Calculated properties

Q: What does r²SCAN+rVV10 and r²SCAN give for HgSnS [P3m1]?
A: The mean longitudinal polar phonon is 30 meV.

Task: estimate the DFT-r2SCAN result for K$_2$PbP$_2$O$_7$ [P$\bar{1}$].
Answer: energy above hull 0.0 meV/atom, cohesive energy 4.93 eV/atom, density 4.25 g/cm³ and formation energy with spin-orbit coupling -2.307 eV/atom

Task: estimate the TASK result for C5H13N3O3 [P-1] (+1% biaxial strain in the (001) plane).
Answer: calculated band gap 4.6 eV

Q: What does DFT-HSE06 give for K3InBr4 [I4/mmm]?
A: The lattice constant a is 6.667 Å and the lattice constant c is 13.37 Å.

Q: What does r²SCAN+rVV10 shifted to the HSE06 gap give for Sb$_3$AsTe$_6$ [P2$_1$/m]?
A: The calculated onset above band gap is 0.19 eV, the onset of direct absorption at 10 per μm is 1.06 eV, the direct absorption at 589 nm is 63 per μm and the efficiency of an ideal solar cell 0.5 μm thick by direct absorption is 7.3 %.

Q: What does DFT-HSE06 give for KCeAuTe$_3$ [P2$_1$/m]?
A: The sizes of the largest moments within atomic spheres (Ce) is 0.89 μB.

Q: What does AM05 give for the (010) surface of GaAl3P2Sb2 [Cm] (6.2 Å film)?
A: The surface electron affinity is 4.8 eV.

Task: estimate the DFT-r2SCAN result for ScPtGaAl [Cmc2$_1$].
Answer: volume 17 Å³/atom

Task: estimate the r²SCAN with HSE06 band edges result for interstitial Sr in Sr2TeF2 [I4/mmm] (remark: further charges may be stable).
Answer: unpaired electrons (charge +2) 0.00, unpaired electrons (charge +1) 1 and unpaired electrons (charge 0) 2

Q: What does HSEsol give for alpha-CdP$_2$?
A: The energy of formation is -0.2 eV/atom.

Task: estimate the DFT-HSE06 result for FeS$_6$F$_2$(001) surface [P$\bar{1}$] (outermost layer F, subsurface Fe, from the bulk band edges).
Answer: surface electron affinity 4.0 eV

Task: estimate the DFT-r2SCAN result for ZrB$_{12}$ [Fm$\bar{3}$m] (600 K).
Answer: frequency below which heat is carried (50%) 368 cm-1 and frequency below which heat is carried (90%) 656 cm-1

Task: estimate the DFT-HSE06 result for K$_2$Cu(SeO$_3$)$_2$ [C2/m].
Answer: calculated least direct gap 4.13 eV

Q: What does AM05 give for La$_3$Cu$_3$Bi$_4$ [I$\bar{4}$3d] (remark: doubtful: it includes the strain energy of another functional's geometry)?
A: The energy of formation is -0.7 eV/atom.

Q: What does DFT-HSE06 give for Y$_2$IrGa$_3$(10$\bar{1}$0) surface [P6$_3$/mmc] (t$_{film}$ = 14.1 Å) (remark: doubtful: it includes the strain energy of another functional's geometry)?
A: The surface energy is 1.2 J/m2.

Task: estimate the DFT-r2SCAN result for K$_3$Mg$_2$PaO$_6$ [C2/m].
Answer: nearest neighbours (Mg–O) 2.18 Å, nearest neighbours (Pa–O) 2.19 Å and nearest neighbours (K–O) 2.67 Å

Task: estimate the r²SCAN with HSE06 band edges result for a vacant magnesium site in MgAl$_2$S$_4$ [Pnma] (in the growth regime where the defect forms most readily) (remark: further charges may be stable).
Answer: formation energy with Fermi level at valence band top (charge +4) -0.32 eV, formation energy with Fermi level at valence band top (charge +3) 0.10 eV, formation energy with Fermi level at valence band top (charge +2) 0.36 eV, formation energy with Fermi level at valence band top (charge +1) 1.62 eV, formation energy with Fermi level at valence band top (charge 0) 2.38 eV and formation energy with Fermi level at valence band top (charge -1) 3.46 eV

Q: What does DFT-r2SCAN give for Sr$_2$Zn$_2$Ga [C2/m]?
A: The nearest neighbours (Zn–Zn) is 2.57 Å, the nearest neighbours (Zn–Ga) is 2.64 Å and the nearest neighbours (Sr–Zn) is 3.20 Å.

Task: estimate the DFT-r2SCAN result for a neutral vacant tin site in Fe$_3$SnGe$_2$ [P6/mmm] (Sn-rich chemical potentials).
Answer: defect formation energy 1.6 eV

Task: estimate the r²SCAN+rVV10 result for LiTl$_3$Sb$_2$Se$_6$ [C2/m].
Answer: permittivity at 633 nm (ε1) 16 and permittivity at 633 nm (ε2) 14

Q: What does r²SCAN+rVV10 give for cubic NiAl(110) on top of high-temperature BaSiO$_3$(001) (remark: this method failed a lab check: work of separation)?
A: The work of separation is 0.782 J/m².

Task: estimate the DFT-r2SCAN result for Mg$_5$Ta$_3$N$_8$ [R$\bar{3}$m].
Answer: states at the Fermi level 0.16 per eV per atom

Task: estimate the DFT-r2SCAN result for Al$_5$P$_3$As$_2$ [C2].
Answer: mean distance from the Al site to its 4 nearest neighbours 2.405 Å

Q: What does r²SCAN+rVV10 give for C3H3O3N3 [C2/c]?
A: The hole mass (along b) is 3.1 m_e and the hole mass (along [101]) is 4.0 m_e.